Ag3Mn3TiS8 (space group R-3m) was studied in r2SCAN, where its Cv (T = 50 K) equals 120 J/(mol K), its Cv (T = 100 K) equals 236 J/(mol K), its Cv (T = 200 K) equals 326 J/(mol K), its Cv (T = 298 K) equals 351 J/(mol K), its Cv (T = 600 K) equals 368 J/(mol K) and its Cv (T = 1000 K) equals 372 J/(mol K). trigonal Cu2Mg2Ca3P4 (space group P-3m1, trigonal) was studied in r2SCAN, where its Cv (T = 50 K) equals 48 J/(mol K), its Cv (T = 100 K) equals 141 J/(mol K), its Cv (T = 200 K) equals 223 J/(mol K), its Cv (T = 298 K) equals 249 J/(mol K), its Cv (T = 600 K) equals 267 J/(mol K) and its Cv (T = 1000 K) equals 272 J/(mol K).